| Formula | Symmetry | Method | Result |
|---|---|---|---|
| Ba<sub>2</sub>H<sub>3</sub>Br | P-3m1 | r2SCAN | cell volume 131.2 Å³; number of formula units Z 1 |
| Cs<sub>4</sub>Ag<sub>2</sub>AsSb | Amm2 | HSE06 | volume of the conventional unit cell 648.3 Å³; number of atoms in the cell 16; volume per atom 40.52 Å³ |
| Sc<sub>2</sub>Os<sub>3</sub>Si | P6<sub>3</sub>/mmc | r2SCAN | unit cell volume (Z = 2) 192.2 Å³ |
| Yb<sub>2</sub>Au<sub>3</sub>Sn<sub>2</sub> | R-3m | r2SCAN | unit cell volume (hexagonal axes) 937.4 Å³; number of formula units Z 6 |
| Ni2CoGe | I4/mmm | r2SCAN | cell volume V 179.7 Å³; number of formula units Z 4; volume per atom 11.23 Å³ |
| FeAl4 | I4/m | HSE12s | unit cell volume (Z = 2) 137.7 Å³ |
| Ni<sub>3</sub>GaP<sub>3</sub> | Pmm2 | r²SCAN+rVV10 | unit-cell volume (77 atoms) 1156 Å³ |
| YSc2Ga2N5 | R3m | r2SCAN | cell volume (hexagonal axes, Z = 3) 338.2 Å³ |
| AlInN2 | P4/mmm | PBEsol | unit cell volume (4 atoms) 43.72 Å³ |
| Cr<sub>2</sub>P | P-62m | r2SCAN | volume of the unit cell 118.7 Å³; number of formula units Z 3 |
| Ba<sub>2</sub>Pd<sub>3</sub>Ge<sub>5</sub> | Ibam | r2SCAN | unit cell volume (Z = 4) 850.4 Å³ |
| Mg<sub>2</sub>PtO<sub>4</sub> | P4<sub>1</sub>22 | r2SCAN | volume of the unit cell 309.7 Å³; number of formula units Z 4; volume per atom 11.06 Å³ |